Q: What does HSE06+D3 give for rhombohedral diarsenic triselenide (R3̄m, No. 166) (ε_biax = +1.2% in the (0001) plane)?
A: The lattice parameter along the a axis is 3.787 angstrom, the cell parameter along the c axis is 27.88 angstrom, the D_calc is 5.563 g/cm³, the mean nearest-neighbour distance is 2.645 angstrom, the min. Se–1NN distance is 2.610 angstrom and the longest Se bond length in the first coordination shell is 2.786 angstrom.
Measurements on unstrained As2Se3 (amorphous) find a density of 4.62 g/cm³ (290 K).

Q: What does r²SCAN give for a substitutional gallium impurity at the aluminum site (next to 4 Al and 12 Fe) in trigonal Al₃Fe₈Sc (P3m1, No. 156) (1 out of 9)?
A: The lattice parameter along the a axis is 4.865 angstrom, the cell parameter along the c axis is 7.849 angstrom, the average of the 16 shortest interatomic distances from the doping site is 2.863 angstrom and the relative variation of the volume per atom is 0.187 %.